## RuCoSe$_{2}$ (P$\bar{4}$m2, No. 115)
r2SCAN+rVV10 results
interband ε$_{2}$ at 0.5 eV: 8.2
interband ε$_{2}$ at 0.75 eV: 8.0
interband ε$_{2}$ at 1 eV: 12
interband ε$_{2}$ at 1.25 eV: 17
interband ε$_{2}$ at 1.5 eV: 22
interband ε$_{2}$ at 2 eV: 15

## Fe4Pd4Pt (I4/mmm)
r2SCAN results
interband ε$_{2}$ at 0.5 eV: 62
interband ε$_{2}$ at 0.75 eV: 36
interband ε$_{2}$ at 1 eV: 27
interband ε$_{2}$ at 1.25 eV: 30
interband ε$_{2}$ at 1.5 eV: 30
interband ε$_{2}$ at 2 eV: 27

## Ga$_{2}$ZnAg$_{5}$ (Immm, No. 71)
r2SCAN results
interband ε$_{2}$ at 0.5 eV: 94
interband ε$_{2}$ at 0.75 eV: 58
interband ε$_{2}$ at 1 eV: 45
interband ε$_{2}$ at 1.25 eV: 30
interband ε$_{2}$ at 1.5 eV: 24
interband ε$_{2}$ at 2 eV: 17

## AgZrB (Cmcm, No. 63)
r2SCAN results
interband ε$_{2}$ at 3 eV: 15
interband ε$_{2}$ at 5 eV: 9.0

## Ni$_{21}$Ce$_{2}$B$_{6}$ (Fm$\bar{3}$m, No. 225)
r2SCAN results
interband ε$_{2}$ at 3 eV: 14
interband ε$_{2}$ at 5 eV: 7.9

## Mg4Ag5Al (P4/mmm)
r2SCAN results
interband ε$_{2}$ at 3 eV: 5.4
interband ε$_{2}$ at 5 eV: 2.2

## Sr$_{3}$BO$_{5}$ (I4/mcm, No. 140)
r2SCAN results
interband ε$_{2}$ at 3 eV: 0.02
interband ε$_{2}$ at 5 eV: 0.08

## Pd$_{4}$Sr$_{2}$Ge$_{3}$As (P$\bar{4}$m2, No. 115)
r2SCAN results
interband ε$_{2}$ at 3 eV: 5.3
interband ε$_{2}$ at 5 eV: 7.1

## SnMg$_{4}$ (Imma, No. 74)
r2SCAN results
interband ε$_{2}$ at 0.5 eV: 124
interband ε$_{2}$ at 0.75 eV: 115
interband ε$_{2}$ at 1 eV: 68
interband ε$_{2}$ at 1.25 eV: 55
interband ε$_{2}$ at 1.5 eV: 44
interband ε$_{2}$ at 2 eV: 23

## Y3RhCu3 (C2/m)
r2SCAN results
interband ε$_{2}$ at 3 eV: 10
interband ε$_{2}$ at 5 eV: 5.6

## InZn$_{2}$Pd$_{8}$ (Immm, No. 71)
r2SCAN results
interband ε$_{2}$ at 0.5 eV: 73
interband ε$_{2}$ at 0.75 eV: 48
interband ε$_{2}$ at 1 eV: 34
interband ε$_{2}$ at 1.25 eV: 30
interband ε$_{2}$ at 1.5 eV: 27
interband ε$_{2}$ at 2 eV: 20

## Pd$_{8}$TiSb$_{2}$ (Immm, No. 71)
r2SCAN results
interband ε$_{2}$ at 0.5 eV: 62
interband ε$_{2}$ at 0.75 eV: 47
interband ε$_{2}$ at 1 eV: 47
interband ε$_{2}$ at 1.25 eV: 37
interband ε$_{2}$ at 1.5 eV: 37
interband ε$_{2}$ at 2 eV: 26

## ScLaSb$_{2}$ (R$\bar{3}$m, No. 166)
r2SCAN+rVV10 results
interband ε$_{2}$ at 0.5 eV: 2.3
interband ε$_{2}$ at 0.75 eV: 6.8
interband ε$_{2}$ at 1 eV: 16
interband ε$_{2}$ at 1.25 eV: 15
interband ε$_{2}$ at 1.5 eV: 14
interband ε$_{2}$ at 2 eV: 13

## Al$_{3}$Hf$_{2}$ (P4/m, No. 83)
r2SCAN results
interband ε$_{2}$ at 0.5 eV: 71
interband ε$_{2}$ at 0.75 eV: 47
interband ε$_{2}$ at 1 eV: 35
interband ε$_{2}$ at 1.25 eV: 30
interband ε$_{2}$ at 1.5 eV: 24
interband ε$_{2}$ at 2 eV: 23

## Y$_{4}$Se$_{3}$ (R$\bar{3}$m, No. 166)
r2SCAN+rVV10 results
interband ε$_{2}$ at 3 eV: 3.2
interband ε$_{2}$ at 5 eV: 5.7

## Hf4GaSi3 (Pmm2)
r2SCAN results
interband ε$_{2}$ at 0.5 eV: 46
interband ε$_{2}$ at 0.75 eV: 37
interband ε$_{2}$ at 1 eV: 31
interband ε$_{2}$ at 1.25 eV: 27
interband ε$_{2}$ at 1.5 eV: 22
interband ε$_{2}$ at 2 eV: 19

## MnAuZn2 (I4/mmm)
r2SCAN results
interband ε$_{2}$ at 3 eV: 11
interband ε$_{2}$ at 5 eV: 6.5

## AuAgRhY (Pmmm, No. 47)
r2SCAN results
interband ε$_{2}$ at 0.5 eV: 8.7
interband ε$_{2}$ at 0.75 eV: 17
interband ε$_{2}$ at 1 eV: 29
interband ε$_{2}$ at 1.25 eV: 40
interband ε$_{2}$ at 1.5 eV: 43
interband ε$_{2}$ at 2 eV: 25

## Ti6RhTe2 (P-62m)
r2SCAN results
interband ε$_{2}$ at 3 eV: 19
interband ε$_{2}$ at 5 eV: 7.4

## Au$_{3}$Ca$_{2}$Ba (Cmmm, No. 65)
r2SCAN results
interband ε$_{2}$ at 3 eV: 7.7
interband ε$_{2}$ at 5 eV: 5.6

## Sc4Pt2In (P63/mmc)
r2SCAN results
interband ε$_{2}$ at 0.5 eV: 73
interband ε$_{2}$ at 0.75 eV: 63
interband ε$_{2}$ at 1 eV: 44
interband ε$_{2}$ at 1.25 eV: 30
interband ε$_{2}$ at 1.5 eV: 19
interband ε$_{2}$ at 2 eV: 10

## Sc$_{8}$Si$_{3}$Te$_{4}$S (R$\bar{3}$m, No. 166)
r2SCAN results
interband ε$_{2}$ at 3 eV: 9.7
interband ε$_{2}$ at 5 eV: 7.4

## ZrHfB$_{4}$ (Immm, No. 71)
r2SCAN results
interband ε$_{2}$ at 0.5 eV: 18
interband ε$_{2}$ at 0.75 eV: 23
interband ε$_{2}$ at 1 eV: 26
interband ε$_{2}$ at 1.25 eV: 27
interband ε$_{2}$ at 1.5 eV: 26
interband ε$_{2}$ at 2 eV: 21

## hafnium(III) iodide (HfI$_{3}$) (P6$_{3}$/mcm, No. 193)
r2SCAN+rVV10 results
interband ε$_{2}$ at 0.5 eV: 0.82
interband ε$_{2}$ at 0.75 eV: 0.86
interband ε$_{2}$ at 1 eV: 0.42
interband ε$_{2}$ at 1.25 eV: 0.25
interband ε$_{2}$ at 1.5 eV: 0.16
interband ε$_{2}$ at 2 eV: 0.08

## AuPd (Pm$\bar{3}$m, No. 221)
r2SCAN results
interband ε$_{2}$ at 0.5 eV: 22
interband ε$_{2}$ at 0.75 eV: 16
interband ε$_{2}$ at 1 eV: 22
interband ε$_{2}$ at 1.25 eV: 27
interband ε$_{2}$ at 1.5 eV: 26
interband ε$_{2}$ at 2 eV: 15

## Pd$_{3}$LaSi (Imma, No. 74)
r2SCAN results
interband ε$_{2}$ at 3 eV: 11
interband ε$_{2}$ at 5 eV: 5.9

## HfInBi2 (R-3m)
r2SCAN+rVV10 results
interband ε$_{2}$ at 0.5 eV: 28
interband ε$_{2}$ at 0.75 eV: 28
interband ε$_{2}$ at 1 eV: 26
interband ε$_{2}$ at 1.25 eV: 26
interband ε$_{2}$ at 1.5 eV: 28
interband ε$_{2}$ at 2 eV: 28

## SrAlSi2 (P-3m1)
r2SCAN results
interband ε$_{2}$ at 3 eV: 19
interband ε$_{2}$ at 5 eV: 9.9

## ZnRu$_{2}$Sb (Fm$\bar{3}$m, No. 225)
r2SCAN results
interband ε$_{2}$ at 3 eV: 12
interband ε$_{2}$ at 5 eV: 6.0

## TiHfN$_{2}$ (P4/mmm, No. 123)
r2SCAN results
interband ε$_{2}$ at 3 eV: 1.4
interband ε$_{2}$ at 5 eV: 5.1

## PuSc$_{3}$S$_{4}$ (R$\bar{3}$m, No. 166)
r2SCAN results
interband ε$_{2}$ at 3 eV: 1.9
interband ε$_{2}$ at 5 eV: 5.2

## Al$_{4}$ZnAg$_{3}$Y$_{2}$ (P$\bar{4}$m2, No. 115)
r2SCAN results
interband ε$_{2}$ at 0.5 eV: 47
interband ε$_{2}$ at 0.75 eV: 32
interband ε$_{2}$ at 1 eV: 25
interband ε$_{2}$ at 1.25 eV: 21
interband ε$_{2}$ at 1.5 eV: 14
interband ε$_{2}$ at 2 eV: 9.4